DFT results

According to r2SCAN meta-GGA, Fe2Pt8Ga (C2/m) has a ΔE_hull of 70 meV/atom, an atomisation energy per atom of 5.54 eV per atom, a DOS at E_F of 0.65 per eV per atom, a bare Sommerfeld coefficient of 16.7 mJ/(mol K²), a mass density of 17.78 g/cm³ and a spin-orbit-corrected formation energy per atom of -0.282 eV per atom.
At the r2SCAN meta-GGA level, Rb6ThF12 (R-3) shows a ΔE_hull of 111 meV/atom, an atomisation energy per atom of 4.08 eV per atom, a DOS at E_F of 0.78 per eV per atom, a bare Sommerfeld coefficient of 34.8 mJ/(mol K²), a mass density of 3.66 g/cm³ and a spin-orbit-corrected formation energy per atom of -2.977 eV per atom.
At the r2SCAN meta-GGA level, ZnSn(BO3)2 (R-3) shows a molar heat capacity at constant volume at 50 K of 17 J/(mol K), a molar heat capacity at constant volume at 100 K of 56 J/(mol K), a molar heat capacity at constant volume at 200 K of 118 J/(mol K), a molar heat capacity at constant volume at 298 K of 156 J/(mol K), a molar heat capacity at constant volume at 600 K of 211 J/(mol K) and a molar heat capacity at constant volume at 1000 K of 233 J/(mol K).
At the r2SCAN+rVV10 level, Sr2GaSiP (P21/m) shows a lattice vibrational entropy at 50 K of 22.0 J/(mol K), a lattice vibrational entropy at 100 K of 64.0 J/(mol K), a lattice vibrational entropy at 200 K of 130.5 J/(mol K), a lattice vibrational entropy at 298 K of 175.5 J/(mol K), a lattice vibrational entropy at 600 K of 259.5 J/(mol K) and a lattice vibrational entropy at 1000 K of 322.5 J/(mol K).
According to PBEsol+DMFT, antiperovskite Cr3PtN has a Sommerfeld coefficient γ of 37.095 mJ/(mol K²).
According to r2SCAN meta-GGA, CuAl with 2/10 substitution of Al atoms by Ga has a reaction volume change ΔV/V_0 (elements → compound) of -2.08 %, an energy of formation ΔE_f of -0.211 eV/atom and an energy relative to competing phases of 0.0013 eV/atom.
According to r2SCAN+U, SrMgV(PO4)2 (P-1) has a molar heat capacity at constant volume at 50 K of 31 J/(mol K), a molar heat capacity at constant volume at 100 K of 88 J/(mol K), a molar heat capacity at constant volume at 200 K of 169 J/(mol K), a molar heat capacity at constant volume at 298 K of 217 J/(mol K), a molar heat capacity at constant volume at 600 K of 283 J/(mol K) and a molar heat capacity at constant volume at 1000 K of 308 J/(mol K).
According to r2SCAN meta-GGA, TaVRu2 (P4/mmm) has a ΔE_hull of 62 meV/atom, an atomisation energy per atom of 6.64 eV per atom, a DOS at E_F of 0.86 per eV per atom, a bare Sommerfeld coefficient of 8.16 mJ/(mol K²), a mass density of 12.39 g/cm³ and a spin-orbit-corrected formation energy per atom of -0.335 eV per atom.
At the r2SCAN meta-GGA level, CaSi23 (Pm-3n) shows a ΔE_hull of 115 meV/atom, an atomisation energy per atom of 4.50 eV per atom, a DOS at E_F of 0.24 per eV per atom, a bare Sommerfeld coefficient of 13.7 mJ/(mol K²) and a mass density of 2.15 g/cm³.
According to r2SCAN meta-GGA, Fe2Pt5Ge (Pbam) has a ΔE_hull of 58 meV/atom, an atomisation energy per atom of 5.51 eV per atom, a DOS at E_F of 0.57 per eV per atom, a bare Sommerfeld coefficient of 10.72 mJ/(mol K²), a mass density of 16.49 g/cm³ and a spin-orbit-corrected formation energy per atom of -0.278 eV per atom.
According to PET-MAD, harmonic, at constant volume, on a structure that the potential relaxed and DFT didn't, MoCu3 (P3) has a harmonic phonon heat capacity at 298 K calculated with a machine-learned potential of 94.4 J/(mol K).
At the r2SCAN meta-GGA level, Pd2AuSb (Fm-3m) shows a ΔE_hull of 65 meV/atom, an atomisation energy per atom of 3.81 eV per atom, a DOS at E_F of 0.31 per eV per atom, a bare Sommerfeld coefficient of 2.92 mJ/(mol K²), a mass density of 12.77 g/cm³ and a spin-orbit-corrected formation energy per atom of -0.259 eV per atom.
According to r2SCAN meta-GGA, SrCa3Ru4O12 (Pm) has a ΔE_hull of 8 meV/atom, an atomisation energy per atom of 5.43 eV per atom, a DOS at E_F of 0.34 per eV per atom, a bare Sommerfeld coefficient of 16.0 mJ/(mol K²) and a mass density of 5.78 g/cm³.
According to r2SCAN meta-GGA, Ca3Cu4Sn4 (Immm) has a ΔE_hull of 39 meV/atom, an atomisation energy per atom of 3.56 eV per atom, a DOS at E_F of 0.46 per eV per atom, a bare Sommerfeld coefficient of 11.9 mJ/(mol K²), a mass density of 5.99 g/cm³ and a spin-orbit-corrected formation energy per atom of -0.391 eV per atom.
According to r2SCAN+U, Sr2FeNbO6 (P21/c) has a molar heat capacity at constant volume at 50 K of 36 J/(mol K), a molar heat capacity at constant volume at 100 K of 95 J/(mol K), a molar heat capacity at constant volume at 200 K of 168 J/(mol K), a molar heat capacity at constant volume at 298 K of 202 J/(mol K), a molar heat capacity at constant volume at 600 K of 235 J/(mol K) and a molar heat capacity at constant volume at 1000 K of 244 J/(mol K).
At the r2SCAN+rVV10 level, 79Ta2O5–21Ga2O3 glass (mol%) (remark: a learned potential made the glass) shows a vibrational entropy at 300 K of 2.42 k_B per atom and a zero-point energy of 72.1 meV/atom.
At the PBEsol+DMFT level, the (11-20) surface of TiMoC (R3m) (6.0 Å film) shows a Sommerfeld coefficient γ of 7.638 mJ/(mol K²).
According to r2SCAN+rVV10, La3SbTe2 (P-3m1) has a ΔE_hull of 7 meV/atom, an atomisation energy per atom of 5.18 eV per atom, a DOS at E_F of 0.52 per eV per atom, a bare Sommerfeld coefficient of 7.38 mJ/(mol K²), a mass density of 6.44 g/cm³ and a spin-orbit-corrected formation energy per atom of -1.759 eV per atom.
According to r2SCAN meta-GGA, Sc2CSb (P63/mmc) has a ΔE_hull of 5 meV/atom, an atomisation energy per atom of 5.43 eV per atom, a DOS at E_F of 0.27 per eV per atom, a bare Sommerfeld coefficient of 2.48 mJ/(mol K²), a mass density of 5.16 g/cm³ and a spin-orbit-corrected formation energy per atom of -0.873 eV per atom.
According to r2SCAN meta-GGA, Pd2PtAu2 (C2/m) has a ΔE_hull of 96 meV/atom, an atomisation energy per atom of 4.14 eV per atom, a DOS at E_F of 0.99 per eV per atom, a bare Sommerfeld coefficient of 11.65 mJ/(mol K²), a mass density of 16.48 g/cm³ and a spin-orbit-corrected formation energy per atom of -0.003 eV per atom.
According to r2SCAN meta-GGA, Ti4RuRh3 (P4/mmm) has a ΔE_hull of 31 meV/atom, an atomisation energy per atom of 5.96 eV per atom, a DOS at E_F of 0.94 per eV per atom, a bare Sommerfeld coefficient of 17.68 mJ/(mol K²) and a mass density of 8.52 g/cm³.
According to PBEsol+DMFT, TiTa2Sb (P42/mmc) has a Sommerfeld coefficient γ of 11.808 mJ/(mol K²).
According to r2SCAN meta-GGA, thortveitite-type Y2Si2O7 has a mode-averaged Grüneisen parameter at T = 300 K of 0.252, a heat capacity at constant pressure (300 K) of 187.7 J/(mol K) and a standard entropy at 298.15 K of 181.5 J/(mol K).
At the r2SCAN meta-GGA level, Hf2FeZn (P4/mmm) shows a ΔE_hull of 27 meV/atom, an atomisation energy per atom of 4.92 eV per atom, a DOS at E_F of 0.57 per eV per atom, a bare Sommerfeld coefficient of 5.36 mJ/(mol K²), a mass density of 11.76 g/cm³ and a spin-orbit-corrected formation energy per atom of -0.212 eV per atom.